Calculated properties

At the DFT (PBEsol) level, NiAs-type ScTe (space group P6₃/mmc) shows a lowest optical phonon frequency at Γ (imaginary shown as negative) of 119.9 cm^-1, a direction-averaged CLTE at 300 K of 12.02 10⁻⁶/K, a linear thermal expansion coefficient perpendicular to the c axis at 300 K of 12.48 10⁻⁶/K, a c-axis coefficient of thermal expansion (CTE) at 300 K of 11.09 10⁻⁶/K, a Grüneisen γ(300 K) of 1.514 and a heat capacity at 300 K under constant pressure of 49.48 J/(mol K).
According to DFT (PBEsol), Mg₂NiPd (space group Fm3̄m) has a lowest optical phonon frequency at Γ (imaginary shown as negative) of 130.2 cm^-1, a direction-averaged CLTE at 300 K of 15.54 10⁻⁶/K, a Grüneisen γ(300 K) of 1.793, a heat capacity at 300 K under constant pressure of 95.32 J/(mol K) and a third-law entropy at 298.15 K of 123.80 J/(mol K).
At the DFT (PBEsol) level, Y2BiSbO8 (space group Cmmm) shows a lowest optical phonon frequency at Γ (imaginary shown as negative) of 70.80 cm^-1, a direction-averaged CLTE at 300 K of 3.449 10⁻⁶/K, a Grüneisen γ(300 K) of 0.659, a heat capacity at 300 K under constant pressure of 237.6 J/(mol K) and a third-law entropy at 298.15 K of 249.8 J/(mol K).
At the r2SCAN meta-GGA level, Ga₂AlPSb₂ (space group Imm2) shows a lowest optical phonon frequency at Γ (imaginary shown as negative) of 58.20 cm^-1, a direction-averaged CLTE at 300 K of 5.250 10⁻⁶/K, a Grüneisen γ(300 K) of 0.677, a heat capacity at 300 K under constant pressure of 137.64 J/(mol K) and a third-law entropy at 298.15 K of 194.52 J/(mol K).
At the PET-OMAD-S (machine-learned potential) level, MgZnO₂ (space group P4̄m2) shows a lowest optical phonon frequency at Γ (imaginary shown as negative) of 174.5 cm^-1, a direction-averaged CLTE at 300 K of 4.041 10⁻⁶/K, a Grüneisen γ(300 K) of 0.577, a heat capacity at 300 K under constant pressure of 77.44 J/(mol K) and a third-law entropy at 298.15 K of 76.80 J/(mol K).
According to DFT (PBEsol), YScO3 (space group R3c) has a lowest optical phonon frequency at Γ (imaginary shown as negative) of 166.7 cm^-1, a direction-averaged CLTE at 300 K of 6.121 10⁻⁶/K, a linear thermal expansion coefficient perpendicular to the c axis at 300 K of 6.011 10⁻⁶/K, a c-axis coefficient of thermal expansion (CTE) at 300 K of 6.339 10⁻⁶/K, a Grüneisen γ(300 K) of 1.058 and a heat capacity at 300 K under constant pressure of 99.45 J/(mol K).
At the DFT (PBEsol) level, Y2ScInN4 (space group Pmmm) shows a lowest optical phonon frequency at Γ (imaginary shown as negative) of 75.63 cm^-1, a direction-averaged CLTE at 300 K of 10.83 10⁻⁶/K, a Grüneisen γ(300 K) of 2.203, a heat capacity at 300 K under constant pressure of 168.88 J/(mol K) and a third-law entropy at 298.15 K of 176.40 J/(mol K).
According to PET-OMAD-S (machine-learned potential), TiRuTe (space group F4̄3m) has a lowest optical phonon frequency at Γ (imaginary shown as negative) of 198.5 cm^-1, a direction-averaged CLTE at 300 K of 8.920 10⁻⁶/K, a Grüneisen γ(300 K) of 1.717, a heat capacity at 300 K under constant pressure of 71.07 J/(mol K) and a third-law entropy at 298.15 K of 95.49 J/(mol K).
According to PET-OMAD-S (machine-learned potential), Ga₂Al₂As₃Sb (space group Cmm2) has a lowest optical phonon frequency at Γ (imaginary shown as negative) of 63.36 cm^-1, a direction-averaged CLTE at 300 K of 4.194 10⁻⁶/K, a Grüneisen γ(300 K) of 0.487, a heat capacity at 300 K under constant pressure of 183.60 J/(mol K) and a third-law entropy at 298.15 K of 259.20 J/(mol K).
At the PET-OMAD-S (machine-learned potential) level, AlIn3P3As (space group Pm) shows a lowest optical phonon frequency at Γ (imaginary shown as negative) of 44.38 cm^-1, a direction-averaged CLTE at 300 K of 5.312 10⁻⁶/K, a Grüneisen γ(300 K) of 0.690, a heat capacity at 300 K under constant pressure of 180.80 J/(mol K) and a third-law entropy at 298.15 K of 249.44 J/(mol K).
According to DFT (PBEsol), TaPd (space group P4/nmm) has a lowest optical phonon frequency at Γ (imaginary shown as negative) of 133.3 cm^-1, a direction-averaged CLTE at 300 K of 7.157 10⁻⁶/K, a Grüneisen γ(300 K) of 1.947, a heat capacity at 300 K under constant pressure of 49.32 J/(mol K) and a third-law entropy at 298.15 K of 74.24 J/(mol K).
According to PET-OMAD-S (machine-learned potential), MoAl₅ (space group P6₃22) has a lowest optical phonon frequency at Γ (imaginary shown as negative) of 143.9 cm^-1, a direction-averaged CLTE at 300 K of 10.45 10⁻⁶/K, a linear thermal expansion coefficient perpendicular to the c axis at 300 K of 10.57 10⁻⁶/K, a c-axis coefficient of thermal expansion (CTE) at 300 K of 10.22 10⁻⁶/K, a Grüneisen γ(300 K) of 1.644 and a heat capacity at 300 K under constant pressure of 133.98 J/(mol K).
At the PET-OMAD-S (machine-learned potential) level, otavite (CdCO₃) (space group R3̄c) (at 4.5 GPa) shows a lowest optical phonon frequency at Γ (imaginary shown as negative) of 68.10 cm^-1, a direction-averaged CLTE at 300 K of 6.056 10⁻⁶/K, a Grüneisen γ(300 K) of 0.821, a heat capacity at 300 K under constant pressure of 80.60 J/(mol K) and a third-law entropy at 298.15 K of 94.70 J/(mol K). In the lab, CdCO3 (G0_2 (calcite type), R-3c) at ambient pressure shows a heat capacity of 82.39 J/(mol K) (298.15 K). In the lab, CdCO3 (R-3c) at ambient pressure shows a standard entropy of 105.4 J/(mol K) (298 K). In the lab, CdCO3 (calcite type, R-3c) at ambient pressure shows a linear thermal expansion coefficient of 18.98 10⁻⁶/K (along c, 298 K).
At the DFT (PBEsol) level, VRh (space group Cmmm) shows a lowest optical phonon frequency at Γ (imaginary shown as negative) of 140.0 cm^-1, a direction-averaged CLTE at 300 K of 8.048 10⁻⁶/K, a Grüneisen γ(300 K) of 2.072, a heat capacity at 300 K under constant pressure of 48.06 J/(mol K) and a third-law entropy at 298.15 K of 58.78 J/(mol K).
At the r2SCAN meta-GGA level, MgTiRhAl (space group F-43m) shows a lowest optical phonon frequency at Γ (imaginary shown as negative) of 182.2 cm^-1, a direction-averaged CLTE at 300 K of 10.09 10⁻⁶/K, a Grüneisen γ(300 K) of 1.766, a heat capacity at 300 K under constant pressure of 89.76 J/(mol K) and a third-law entropy at 298.15 K of 100.72 J/(mol K).
At the DFT (PBEsol) level, InAlPSb (space group P4̄m2) shows a lowest optical phonon frequency at Γ (imaginary shown as negative) of 46.34 cm^-1, a direction-averaged CLTE at 300 K of 4.420 10⁻⁶/K, a Grüneisen γ(300 K) of 0.563, a heat capacity at 300 K under constant pressure of 91.32 J/(mol K) and a third-law entropy at 298.15 K of 132.36 J/(mol K).